Calculated properties

Task: estimate the PBEsol+DMFT result for a (100)-oriented tetragonal AuNi2Hf2 surface (P4/mbm, no. 127) (3.5 Å film).
Answer: γ 13.285 mJ/(mol K²)